Computed values

Within r2SCAN meta-GGA, CaRuP (P4/nmm) is found to have a V/N of 18.5 Å³ per atom. Ge2 O7 Sc2 (C2/c, no. 15) was studied in r2SCAN meta-GGA, where its V/N equals 12.4 Å³ per atom.